Within r²SCAN+rVV10 with HSE06 band edges, a substitutional Cl impurity at the S site (Cl_S) in galena (PbS) in Fm-3m (under the most favorable growth conditions for the defect) (remark: further charges may be stable) is found to have a formation energy at the VBM for charge state +1 of -0.37 eV and a formation energy at the VBM for charge state 0 of 0.44 eV.
Within r²SCAN+rVV10, Cs2GeTe4 in Pnma is found to have a hole eff. mass (c direction) of 0.58 m₀, an effective hole mass parallel to a of 3.4 m₀ and a hole effective mass along the b axis of 4.1 m₀.
amorphous B78H22 at 1.967 g/cm³ was studied in r²SCAN+rVV10 (remark: a learned potential made the glass; the alloy has partly unmixed; this method failed its lab check; its conductivities tend to be low), where its Allen–Feldman thermal conductivity κ_AF at T = 100 K equals 0.365 W/(m K), its Allen–Feldman thermal conductivity κ_AF at T = 150 K equals 0.579 W/(m K), its Allen–Feldman thermal conductivity κ_AF at T = 200 K equals 0.763 W/(m K), its Allen–Feldman thermal conductivity κ_AF at T = 250 K equals 0.914 W/(m K), its Allen–Feldman thermal conductivity κ_AF at T = 400 K equals 1.20 W/(m K) and its Allen–Feldman thermal conductivity κ_AF at T = 500 K equals 1.30 W/(m K).
Within r²SCAN+U, NaCuNi3O8 in R-3m is found to have a spin-spiral energy gain over the lowest collinear state of 3.7 meV per magnetic atom, a spin-spiral rotation angle per unit length of 213 ° per nm, a spin-spiral wavelength λ of 17 Å and an angular deviation δθ from collinearity for the nearest twisted spin pair in the magnetic spiral of 60 deg.
Fe2GeO4 in I4_1/a (absolute temperature 600 K) was studied in r²SCAN+U, where its median free path of the heat carriers equals 18 nm, its median velocity of the phonons responsible for heat conduction equals 3.4 km s⁻¹ and its median lifetime of heat-carrying phonons equals 5.1 ps.
Cu3Mo2O10 in P2_1/c was studied in r2SCAN (remark: has imaginary modes; may be too low, without LO-TO splitting), where its phonon cut-off frequency ν_max equals 983 cm^-1.
In2PaBr6 in P2_1/c was studied in r²SCAN+rVV10, where its magnetisation μ_0M equals 0.037 T.
Within r²SCAN+U, FeGeSbO6 in P-31c is found to have an absolute local spin moment on Fe including SOC of 4.10 μ_B.